With r2SCAN+U, we obtain for Ba₃Fe₂Ge₄O₁₄ in C2, monoclinic a stiffness coefficient c46 of -7.2 GPa.

Calculations on Sc₁₂Co₆Sb in Im-3, cubic with r2SCAN yield a stiffness coefficient c11 of 126 GPa, a stiffness coefficient c12 of 54.6 GPa and a stiffness coefficient c44 of 43.3 GPa.

With r2SCAN+rVV10, we obtain for ordered Sr₀.₅Ca₁.₅Pd in C2/m, monoclinic a stiffness coefficient c11 of 41.0 GPa, a stiffness coefficient c12 of 21.0 GPa, a stiffness coefficient c13 of 17.4 GPa, a stiffness coefficient c22 of 46.2 GPa, a stiffness coefficient c23 of 23.4 GPa and a stiffness coefficient c33 of 42.2 GPa.

With r2SCAN, we obtain for CaZn₃(CO₃)₄ in R32, rhombohedral a stiffness coefficient c11 of 217 GPa, a stiffness coefficient c12 of 137 GPa, a stiffness coefficient c13 of 76.7 GPa, a stiffness coefficient c33 of 142 GPa, a stiffness coefficient c44 of 27.6 GPa and a stiffness coefficient c14 of 12.1 GPa.

With r2SCAN, we obtain for Y₂RuB₁₀ in Pbam, orthorhombic a stiffness coefficient c11 of 348 GPa, a stiffness coefficient c12 of 175 GPa, a stiffness coefficient c13 of 46.1 GPa, a stiffness coefficient c22 of 347 GPa, a stiffness coefficient c23 of 47.0 GPa and a stiffness coefficient c33 of 446 GPa.

Calculations on C₁₁H₁₁N₃O₄ in P-1, triclinic with r2SCAN+rVV10 yield a stiffness coefficient c24 of 6.6 GPa, a stiffness coefficient c25 of 1.8 GPa, a stiffness coefficient c26 of -0.3 GPa, a stiffness coefficient c34 of 10.3 GPa, a stiffness coefficient c35 of 2.9 GPa and a stiffness coefficient c36 of 1.0 GPa.

Calculations on NiRhF₆ in P312, trigonal with r2SCAN+U yield a stiffness coefficient c11 of 119 GPa, a stiffness coefficient c12 of 52.2 GPa, a stiffness coefficient c13 of 66.6 GPa, a stiffness coefficient c33 of 141 GPa, a stiffness coefficient c44 of 57.4 GPa and a stiffness coefficient c15 of 5.1 GPa.

With r2SCAN, we obtain for Ag2Au3Zn4 in C2/m a stiffness coefficient c46 of -25.5 GPa.